Computed values

1. Ti2VC2Si (space group P3m1): PBEsol electron-phonon resistivity at 300 K 18.7 μΩ cm
2. orthorhombic LaLuO3 (lanthanum lutetium oxide) (space group Pnma, No. 62), Zr replacing La (ZrLa), in the growth regime where the defect forms most readily: r2SCAN with HSE06 band edges defect formation energy E^f for a mid-gap Fermi level 0.43 eV
3. betaII-Li2FeSiO4: r2SCAN+U rigidity modulus 48.3 GPa, Young modulus 124 GPa, Poisson ratio (ν) 0.29, ρ 3.27 g/cm3, bulk modulus B 93.4 GPa, A^U 0.34
4. NaLiH4O2BrI (space group Pm), at 8 GPa: LDA cell volume per atom 11.7 Å^3/atom
5. monoclinic Sc4AsTe2Se (space group P2/m, No. 10): r2SCAN Te 5s PDOS per atom integrated over occupied states 1.7, EF-referenced center of mass of the occupied Te 5s partial DOS -12.49 eV, Te 5p PDOS per atom integrated over occupied states 4.7, EF-referenced center of mass of the occupied Te 5p partial DOS -4.08 eV, Se 4p PDOS per atom integrated over occupied states 4.7, EF-referenced center of mass of the occupied Se 4p partial DOS -5.28 eV
6. cubic Sc-Bi compound Sc3Bi (space group Pm-3m, No. 221): r2SCAN+rVV10 bulk elastic modulus 67 GPa
7. Cs3MnO4 (space group Imm2): r2SCAN+U Mn magnetic moment 1.56 μB
8. orthorhombic K2PbGeO4 (space group Pmn21, No. 31): r2SCAN ΔE(VB1–VB2) 0.00 eV
9. cubic ordered CdTe0.25Se0.75 (space group P-43m, No. 215): HSE06+D3 HSE06 bulk modulus 54 GPa, shear modulus (HSE06) 15 GPa, modulus of elasticity (HSE06) 41 GPa, Pugh ratio (K/G) 3.66, minimum single-crystal shear modulus G_min 8.3 GPa
10. rhombohedral Ru-Co-Al compound Ru3Co2Al5 (space group R-3m, No. 166), under 12 GPa pressure: r2SCAN reflectivity at 589 nm 39.39 %, refractive index at a wavelength of 589 nm 2.784, extinction coefficient at 589 nm 2.013, refractive index at a wavelength of 193 nm 2.447, extinction coefficient at 193 nm 1.295
11. C10H4Cl6N2 (space group C2/c): r2SCAN+rVV10 energy above the hull (EAH) 224 meV per atom, cohesive energy of the solid 4.78 eV/atom, ρ 1.92 g/cm3
12. triclinic Ge2ON2 (space group P-1, No. 2): r2SCAN bulk elastic modulus 196 GPa
13. monoclinic Au4InSb (gold indium antimonide) (space group P2/c, No. 13): r2SCAN unsigned quadrupole coupling constant (QCC) of Sb 95.0 MHz, highest Sb NQR frequency 26.8 MHz
14. WMo (space group Cmmm): PBEsol+SOC phonon cutoff energy 33 meV
15. tetragonal Nb-Fe-Ni compound Nb4FeNi (space group P4/mcc, No. 124): r2SCAN avg. Bader vol. (Nb) 16.3 Å^3, avg. Bader vol. (Fe) 14.6 Å^3, avg. Bader vol. (Ni) 14.5 Å^3
16. Sc2Te3 (space group R-3c): r2SCAN+rVV10 (remark: doubtful) effective mass of electrons 0.73 m0
17. Y2AlGe2 (space group Immm): r2SCAN average imaginary part of the interband relative permittivity (800–2500 nm) 19
18. triclinic Ca4Zn3FeSi8O24 (space group P1, No. 1): r2SCAN+U principal EFG component Vzz at the Fe site 19.4 ×10²¹ V/m², η of the EFG at Fe 0.17
19. MnCoSn4 (space group I4/m): r2SCAN d ln M/d ln V 1.04, bulk modulus B 73.5 GPa
20. C19H15O2P (space group P-1): r2SCAN+rVV10 shifted to the HSE06 gap direct absorption onset at α = 1 μm⁻¹ 3.36 eV, theoretical energy difference ΔE (absorption onset minus band gap) 0.03 eV, direct absorption onset at α = 10 μm⁻¹ 3.61 eV, direct optical absorption coefficient α at λ = 589 nm 0.00 per μm, photovoltaic efficiency limit of a 0.5 μm film from direct optical transitions 1.8 %
21. orthorhombic Y2Cu2O5 (yttrium copper oxide) (space group Pna21, No. 33): r2SCAN effective mass of electrons 9.90 m0
22. orthorhombic BaCuSb2 (barium copper antimonide) (space group Cmcm, No. 63): r2SCAN+rVV10 wavelength of the reflectance dip 520 nm, dip reflectance 40 %
23. orthorhombic CoSe2 (space group Pnnm, No. 58): r2SCAN+rVV10 site magnetic moment (max.) 1.11 μB, saturation magnetization 0.23 T, absolute value of the spin polarization at EF 100 %, E(lowest non-FM order) − E(FM) 70 meV per magnetic atom
24. orthorhombic Zr-Ag-In compound Zr2AgIn (space group Cmmm, No. 65): PBEsol average DOS within approximately ±0.2 eV of the Fermi level 0.869 states/eV per atom, average band velocity magnitude at EF 4.469 10⁵ m/s, polycrystalline shear modulus in the Voigt-Reuss-Hill approximation 44.26 GPa, E_Hill 117.2 GPa, orientationally averaged unscreened plasma frequency 5.434 eV, orientationally averaged ρλ figure of merit 8.876 10⁻¹⁶ Ω m²
25. hexagonal Cu-Hf-In compound Cu2HfIn (space group P63/mmc, No. 194): r2SCAN principal EFG component Vzz at the Cu site -1.46 ×10²¹ V/m², η of the EFG at Cu 0.00, unsigned quadrupole coupling constant (QCC) of Cu 7.78 MHz, highest Cu NQR frequency 3.89 MHz, principal EFG component Vzz at the Hf site -5.83 ×10²¹ V/m², η of the EFG at Hf 0.00
26. CdCoO2 (space group P4/mmm): vdW-DF2 lowest optical phonon frequency at Γ (imaginary shown as negative) -152.8 cm⁻¹
27. tetragonal HgAu2O4 (mercury gold oxide) (space group I41/a, No. 88): HSE06 theoretical bandgap energy 2.12 eV
28. amorphous Ta28.57O71.43, C replacing O (CO), mean value for the sites sampled: HSE06 (remark: this method failed its lab check; a learned potential made the glass) E(0/2−) - E_VBM 3.41 eV, E_CBM - E(0/2−) 1.47 eV, E(2+/2−) - E_VBM 3.40 eV, E_CBM - E(2+/2−) 1.48 eV
29. Hf2S (space group P63/mmc): r2SCAN (remark: without LO-TO splitting) ω_max(Γ) 317 cm⁻¹
30. trigonal ZnMnAsO6 (space group P-31c, No. 163): r2SCAN+U Zn 3d PDOS per atom integrated over occupied states 9.9, EF-referenced center of mass of the occupied Zn 3d partial DOS -4.16 eV, Mn 3d PDOS per atom integrated over occupied states 4.8, EF-referenced center of mass of the occupied Mn 3d partial DOS -3.99 eV, As 4s PDOS per atom integrated over occupied states 0.6, EF-referenced center of mass of the occupied As 4s partial DOS -9.40 eV
31. hexagonal Rb3Se2S (space group P-62m, No. 189): r2SCAN+SOC valence-band spin splitting Δv 0.00 meV, conduction band spin-splitting energy 0.00 meV
32. amorphous Ga16Se84: r2SCAN+rVV10 (remark: a learned potential made the glass) mass density 4.441 g/cm3, Young modulus 16.6 GPa, average atomic coordination 2.45, mean bond length 2.397 Å, E_form -0.174 eV/atom